{"formula": "HfTi2Pd4Sb4", "sg": "I-42m", "xc": "r2SCAN", "C11 [GPa]": 157, "C12 [GPa]": 97.9, "C13 [GPa]": 95.9, "C33 [GPa]": 152, "C44 [GPa]": 50.2, "C66 [GPa]": 57.0}
{"formula": "Sc4Co", "sg": "I4/m", "xc": "r2SCAN", "C16 [GPa]": 19.9}
{"formula": "ZnSrOTe", "sg": "No. 186", "xc": "r2SCAN", "C11 [GPa]": 102, "C12 [GPa]": 44.6, "C13 [GPa]": 26.8, "C33 [GPa]": 75.8, "C44 [GPa]": 24.0}
{"formula": "GeO2", "sg": "Ima2", "xc": "r2SCAN", "C11 [GPa]": 110, "C12 [GPa]": 48.2, "C13 [GPa]": 15.0, "C22 [GPa]": 37.7, "C23 [GPa]": 4.9, "C33 [GPa]": 44.3}
{"formula": "lanthanum diphosphide", "sg": "No. 14", "xc": "r2SCAN", "C44 [GPa]": 46.2, "C55 [GPa]": 53.2, "C66 [GPa]": 44.8, "C15 [GPa]": -0.7, "C25 [GPa]": -9.4, "C35 [GPa]": 16.8}
{"formula": "SrLaGa3", "sg": "Cmcm", "xc": "r2SCAN", "C11 [GPa]": 85.9, "C12 [GPa]": 26.3, "C13 [GPa]": 25.0, "C22 [GPa]": 73.6, "C23 [GPa]": 25.2, "C33 [GPa]": 123}
{"formula": "Ba5AgIn4", "sg": "P4/mmm", "xc": "r2SCAN", "C11 [GPa]": 36.5, "C12 [GPa]": 18.4, "C13 [GPa]": 19.6, "C33 [GPa]": 35.9, "C44 [GPa]": 18.1, "C66 [GPa]": 23.4}
{"formula": "CaFeP2O7", "sg": "P-1", "xc": "r2SCAN+U", "C11 [GPa]": 125, "C12 [GPa]": 61.1, "C13 [GPa]": 75.7, "C22 [GPa]": 157, "C23 [GPa]": 27.3, "C33 [GPa]": 116}
{"formula": "NpSe₂Br₂", "sg": "No. 12", "xc": "r2SCAN+rVV10", "C46 [GPa]": -1.0}
{"formula": "WIrSe₄", "sg": "No. 8", "xc": "r2SCAN+rVV10", "C44 [GPa]": 60.1, "C55 [GPa]": 13.2, "C66 [GPa]": 17.1, "C15 [GPa]": 1.5, "C25 [GPa]": -6.1, "C35 [GPa]": -29.7}
{"formula": "Ca3Cu2Au4", "sg": "C2/m", "xc": "r2SCAN", "C46 [GPa]": 0.1}
{"formula": "IrBiSe", "sg": "No. 198", "xc": "r2SCAN", "C11 [GPa]": 254, "C12 [GPa]": 66.3, "C44 [GPa]": 66.5}
{"formula": "RhCdF₆", "sg": "No. 148", "xc": "r2SCAN", "C11 [GPa]": 41.0, "C12 [GPa]": 14.2, "C13 [GPa]": 27.0, "C33 [GPa]": 62.5, "C44 [GPa]": 27.6, "C14 [GPa]": -11.3}
{"formula": "Mo₆PrSe₈", "sg": "No. 148", "xc": "r2SCAN", "C15 [GPa]": -0.8}
{"formula": "CdCa₂O₂Cl₂", "sg": "No. 12", "xc": "r2SCAN", "C11 [GPa]": 108, "C12 [GPa]": 30.3, "C13 [GPa]": 41.0, "C22 [GPa]": 91.4, "C23 [GPa]": 39.0, "C33 [GPa]": 79.6}
{"formula": "Ni2PtS6", "sg": "C2/m", "xc": "r2SCAN+rVV10", "C46 [GPa]": 8.7}
{"formula": "In₂Sc₆BO", "sg": "No. 225", "xc": "r2SCAN", "C11 [GPa]": 194, "C12 [GPa]": 44.8, "C44 [GPa]": 75.5}
{"formula": "MgZn₂Br₆·6H₂O", "sg": "No. 71", "xc": "r2SCAN+rVV10", "C11 [GPa]": 24.1, "C12 [GPa]": 10.1, "C13 [GPa]": 17.2, "C22 [GPa]": 34.5, "C23 [GPa]": 13.3, "C33 [GPa]": 28.6}
{"formula": "C13H10Cl2O3S", "sg": "P-1", "xc": "r2SCAN+rVV10", "C45 [GPa]": -2.1, "C46 [GPa]": -0.5, "C56 [GPa]": 0.1}
{"formula": "RhLa₂Si", "sg": "No. 11", "xc": "r2SCAN", "C44 [GPa]": 12.6, "C55 [GPa]": 26.0, "C66 [GPa]": 15.1, "C15 [GPa]": -7.8, "C25 [GPa]": -12.6, "C35 [GPa]": -2.4}
{"formula": "RhHf₃C", "sg": "No. 63", "xc": "r2SCAN", "C44 [GPa]": 38.6, "C55 [GPa]": 86.3, "C66 [GPa]": 91.5}
{"formula": "Fe₄CoMgO₈", "sg": "No. 160", "xc": "r2SCAN+U and HSE06", "C11 [GPa]": 301, "C12 [GPa]": 132, "C13 [GPa]": 118, "C33 [GPa]": 301, "C44 [GPa]": 65.8, "C14 [GPa]": 18.4}
{"formula": "MnWP", "sg": "No. 62", "xc": "r2SCAN", "C11 [GPa]": 391, "C12 [GPa]": 220, "C13 [GPa]": 116, "C22 [GPa]": 325, "C23 [GPa]": 135, "C33 [GPa]": 357}
{"formula": "CaSeO₄·2H₂O", "sg": "No. 15", "xc": "r2SCAN+rVV10", "C46 [GPa]": -1.2}